According to r²SCAN, orthorhombic Sb2Ti3Zr (Pmc21, #26) has a NN Ti–Sb separation of 2.81 Å, a distance between nearest titanium atoms of 2.86 Å and a NN Zr–Sb separation of 2.96 Å.
At the r2SCAN+rVV10 level, trigonal AlS2Sn (P3m1, #156) shows a NN Al–S separation of 2.36 Å and a NN Sn–S separation of 2.56 Å.